formula  symmetry  functional  remark  result
Fe<sub>6</sub>SbSi  P4/mmm  r2SCAN meta-GGA  doubtful: it relaxed to a cell whose proportions differ from the given one's by over 8%  cell volume V 100.3 Å³; number of atoms in the cell 8
CoLu  Cmcm  MACE-MPA-0 (machine-learned potential)  -  cell volume V 150.6 Å³; number of formula units Z 4
ordered SnCdSe<sub>1.5</sub>Te<sub>0.5</sub>  P4/mmm  PET-OMAD-S (machine-learned potential)  -  cell volume V (8 atoms) 203.0 Å³
PbSrHfSnO6  P4/mmm  DFT (PBE)  -  cell volume V 284.0 Å³; number of formula units Z 2
Ti6Mn3TlSn2  Cmmm  PET-OMat-S (machine-learned potential)  -  cell volume V 399.3 Å³; number of formula units Z 2
ordered InAl<sub>0.5</sub>Ga<sub>0.5</sub>S<sub>3</sub>  R3  PET-MAD-S 1.6 (machine-learned potential)  -  cell volume V (hexagonal axes) 595.0 Å³; number of atoms in the cell 30
BaO<sub>8</sub>Sc<sub>2</sub>Zn<sub>4</sub>  P2/m  r2SCAN meta-GGA  -  cell volume V 203.4 Å³; number of atoms in the cell 15; volume per atom 13.56 Å³
Co3Ga7  Im-3m  r2SCAN meta-GGA  -  cell volume V (40 atoms) 587.2 Å³